We ran r²SCAN on Li2CdUS4 in P2/m and found that its energy above the convex hull is 31 meV per atom, its crystal binding energy relative to isolated atoms is 4.13 eV per atom and its density is 5.10 g/cm3.
We ran r2SCAN+U+rVV10 on Br5ITl2V in #44 and found that its energy above the convex hull is 66 meV per atom, its density is 5.95 g/cm3 and its formation enthalpy with spin-orbit coupling is -0.789 eV per atom.
We ran r²SCAN on CaO6TeV in #163 and found that its energy above the convex hull is 38 meV per atom, its crystal binding energy relative to isolated atoms is 5.11 eV per atom, its density is 4.58 g/cm3 and its formation enthalpy with spin-orbit coupling is -2.203 eV per atom.
We ran r2SCAN+U on Ag2CuF7Fe in #15 and found that its energy above the convex hull is 7 meV per atom and its density is 5.29 g/cm3.
When Al2La6S14Si in #143 is calculated with r²SCAN, the energy above the convex hull is 0.0 meV per atom, the crystal binding energy relative to isolated atoms is 5.41 eV per atom and the density is 4.19 g/cm3.
When CErF2Tb in #156 is calculated with r²SCAN (remark: 4f levels left out), the energy above the convex hull is 2 meV per atom and the density is 8.64 g/cm3.
We ran r²SCAN on C54 Al2Ru and found that its energy above the convex hull is 0.0 meV per atom, its crystal binding energy relative to isolated atoms is 5.26 eV per atom and its density is 6.24 g/cm3. Experiment gives Al2Ru (Fddd) a density of 6.206 g/cm³ (X-ray).
We ran r2SCAN+rVV10 on Cl8Li2PaSn in #2 and found that its energy above the convex hull is 58 meV per atom, its crystal binding energy relative to isolated atoms is 3.92 eV per atom, its density is 3.31 g/cm3 and its formation enthalpy with spin-orbit coupling is -1.907 eV per atom.
When SrIrF6 in R-3 is calculated with r²SCAN, the energy above the convex hull is 34 meV per atom, the crystal binding energy relative to isolated atoms is 4.42 eV per atom, the density is 5.12 g/cm3 and the formation enthalpy with spin-orbit coupling is -2.681 eV per atom.
We ran r²SCAN on FrOH·H2O in #38 and found that its energy above the convex hull is 0.0 meV per atom, its density is 5.31 g/cm3 and its formation enthalpy with spin-orbit coupling is -1.269 eV per atom.
When As3K5Pb3 in #62 is calculated with r2SCAN+rVV10, the energy above the convex hull is 0.0 meV per atom, the crystal binding energy relative to isolated atoms is 2.59 eV per atom, the density is 4.51 g/cm3 and the formation enthalpy with spin-orbit coupling is -0.481 eV per atom.
We ran r²SCAN on Ca3CoO6Rh in #167 and found that its energy above the convex hull is 53 meV per atom, its crystal binding energy relative to isolated atoms is 5.31 eV per atom and its density is 4.85 g/cm3.